{"compound": "In", "space_group": "Im-3m", "method": "DFT-PBE", "unit cell volume (2 atoms) [Å³]": 55.54}
{"compound": "SnGeO4", "space_group": "P-42_1m", "method": "rigid-ion Morse (force field)", "unit cell volume (12 atoms) [Å³]": 127.5}
{"compound": "KCr4O8", "space_group": "I4/m", "method": "DFT-r2SCAN", "volume of the unit cell (Z = 2) [Å³]": 279.0, "volume per atom [Å³]": 10.73}
{"compound": "RuCo5", "space_group": "Amm2", "method": "DFT-PBEsol", "unit cell volume [Å³]": 129.8, "number of atoms in the cell": 12}
{"compound": "AuCdSn2", "space_group": "P-3m1", "method": "PET-OMat-S (machine-learned potential)", "volume of the unit cell [Å³]": 106.5, "number of atoms in the cell": 4}
{"compound": "AgZn2AlO4", "space_group": "I-42m", "method": "DFT (LDA)", "unit-cell volume (16 atoms) [Å³]": 186.8}
{"compound": "Cu3In", "space_group": "P6_3/mmc", "method": "DFT-PBEsol", "volume of the unit cell [Å³]": 109.2, "number of formula units Z": 2}
{"compound": "ZrTaS2Te2", "space_group": "P3m1", "method": "r2SCAN+D3(BJ)", "unit cell volume (Z = 1) [Å³]": 148.4, "volume per atom [Å³]": 24.73}
{"compound": "Ga5N4As", "space_group": "R3m", "method": "DFT-HSE06", "unit-cell volume (hexagonal axes) [Å³]": 397.9, "number of atoms in the cell": 30}
{"compound": "NaAg3ZrSe4", "space_group": "P-43m", "method": "PET-OMAD-S (machine-learned potential)", "unit cell volume [Å³]": 241.8, "number of atoms in the cell": 9}
{"compound": "TiSi3O8", "space_group": "P2/m", "method": "DFT-PBEsol", "unit cell volume [Å³]": 102.6, "number of atoms in the cell": 12}
{"compound": "SrCaZnN2", "space_group": "I4mm", "method": "optB86b-vdW", "unit-cell volume [Å³]": 174.9, "number of atoms in the cell": 10}
{"compound": "Ba2SrAs2", "space_group": "P-3m1", "method": "DFT-HSE06", "unit cell volume (Z = 1) [Å³]": 182.6}
{"compound": "hexagonal close-packed nickel", "method": "MACE-MPA-0 (machine-learned potential)", "volume of the conventional unit cell [Å³]": 21.79, "number of atoms in the cell": 2, "volume per atom [Å³]": 10.90}
{"compound": "Ti5NbFe4", "space_group": "P4/mmm", "method": "DFT-r2SCAN", "conventional cell volume [Å³]": 136.6, "number of atoms in the cell": 10}
{"compound": "Cs2FeH4", "space_group": "I4/mmm", "method": "DFT-r2SCAN", "unit cell volume [Å³]": 342.9, "number of formula units Z": 2}
{"compound": "Ta2In", "space_group": "I4/mmm", "method": "DFT-PBEsol", "unit-cell volume [Å³]": 112.4, "number of atoms in the cell": 6}
{"compound": "Li4MoAs3", "space_group": "C2/m", "method": "DFT-r2SCAN", "unit cell volume [Å³]": 665.9, "number of atoms in the cell": 32}
{"compound": "Pd5AuIn6", "space_group": "Cmmm", "method": "DFT-r2SCAN", "unit cell volume (24 atoms) [Å³]": 427.9}
{"compound": "CdVO3Cl", "space_group": "Pnma", "method": "DFT-HSE06", "unit cell volume (24 atoms) [Å³]": 403.7}
{"compound": "Ca4Au3Si", "space_group": "Pmm2", "method": "DFT-r2SCAN", "unit cell volume (Z = 1) [Å³]": 199.8}
{"compound": "HfSnSe4", "space_group": "P4/mmm", "method": "DFT-PBE", "cell volume (6 atoms) [Å³]": 151.2, "volume per atom [Å³]": 25.20}
{"compound": "TiNi2Al5", "space_group": "I4/mmm", "method": "DFT-PBEsol", "unit cell volume [Å³]": 218.0, "number of formula units Z": 2}
{"compound": "CoAg", "space_group": "P-6m2", "method": "DFT-PBE", "volume of the unit cell (2 atoms) [Å³]": 29.23}
{"compound": "ZrTa2O7", "space_group": "P1", "method": "r2SCAN+rVV10", "unit cell volume (70 atoms) [Å³]": 858.2}
{"compound": "Ca2CuGa", "space_group": "Fm-3m", "method": "SCAN", "unit-cell volume (16 atoms) [Å³]": 367.6}
{"compound": "FeIr4Al5", "space_group": "P4/mmm", "method": "DFT-r2SCAN", "unit cell volume [Å³]": 130.0, "number of formula units Z": 1}
{"compound": "NbO2Br", "space_group": "Ama2", "method": "r2SCAN+rVV10", "volume of the conventional unit cell [Å³]": 277.1, "number of formula units Z": 4}
{"compound": "face-centered cubic rhodium", "method": "LAK", "unit cell volume (4 atoms) [Å³]": 58.18}
{"compound": "PdAl6", "space_group": "P4/mmm", "method": "HSE12s+SOC", "conventional cell volume [Å³]": 117.9, "number of formula units Z": 1}
{"compound": "AgInCl5", "space_group": "C2/c", "method": "r2SCAN+rVV10", "cell volume [Å³]": 724.1, "number of formula units Z": 4, "volume per atom [Å³]": 25.86}
{"compound": "TiPt", "space_group": "Pnma", "method": "PET-OMAD-S (machine-learned potential)", "cell volume V [Å³]": 121.3, "number of atoms in the cell": 8}